Task: estimate the PET-OMat-S+D3(BJ) (machine-learned potential) result for HfPtS2Se2 [Pm, No. 6].
Answer: volume of the unit cell (Z = 1) 126.8 Å³

Task: estimate the DFT-LDA result for EuGe2-type barium silicide.
Answer: conventional cell volume 72.83 Å³ and number of formula units Z 1

Task: estimate the PET-OMat-S (machine-learned potential) result for CaZn2Al2 [I4/mmm, No. 139].
Answer: volume of the conventional unit cell (10 atoms) 194.5 Å³

Task: estimate the PET-OMAD-S (machine-learned potential) result for ScPd5Zn4 [P4/mmm, No. 123].
Answer: unit cell volume (Z = 1) 144.3 Å³